We ran r2SCAN meta-GGA on tetragonal Co4IrGa5 [P4/mmm] and found that its states at the Fermi level is 0.28 per eV per atom. We ran r2SCAN meta-GGA on cubic Fe3Ni [Pm-3n] and found that its states at the Fermi level is 0.71 per eV per atom. When tetragonal FePtAu2 [P4mm] is calculated with r2SCAN meta-GGA, the states at the Fermi level is 0.53 per eV per atom. We ran r2SCAN meta-GGA on orthorhombic Ti3VZn2 [Cmmm] and found that its states at the Fermi level is 0.53 per eV per atom. We ran r²SCAN+U on monoclinic Sr2Ca2CoFe3O12 [Pm] and found that its states at the Fermi level is 0.13 per eV per atom. We ran r2SCAN meta-GGA on tetragonal Nb2OsB2 [P4/mnc] and found that its states at the Fermi level is 0.45 per eV per atom. We ran r2SCAN meta-GGA on Sr3Au2Sn7 [P2/m] and found that its states at the Fermi level is 0.32 per eV per atom. When tetragonal Cr2Ni9Sb [P4/mmm] is calculated with r2SCAN meta-GGA, the states at the Fermi level is 0.84 per eV per atom. We ran r2SCAN meta-GGA on HfMnCo4 [F-43m] and found that its states at the Fermi level is 1.07 per eV per atom. When tetragonal Pd14ZnBi [P4/mmm] is calculated with r2SCAN meta-GGA, the states at the Fermi level is 1.05 per eV per atom. When tetragonal Y2Ni4InSi3 [P-4m2] is calculated with r2SCAN meta-GGA, the states at the Fermi level is 0.51 per eV per atom. We ran r2SCAN meta-GGA on tetragonal Ca2MnRh4P3 [P-4m2] and found that its states at the Fermi level is 0.35 per eV per atom. We ran r2SCAN meta-GGA on tetragonal YCu4P3 [P4/nmm] and found that its states at the Fermi level is 0.14 per eV per atom. We ran r2SCAN meta-GGA on orthorhombic HfTa3B4 [Pmm2] and found that its states at the Fermi level is 0.21 per eV per atom. We ran r2SCAN meta-GGA on tetragonal CrPt2Au [P4/mmm] and found that its states at the Fermi level is 0.56 per eV per atom. When tetragonal YSc2AuN [P4/mmm] is calculated with r2SCAN meta-GGA, the states at the Fermi level is 0.59 per eV per atom.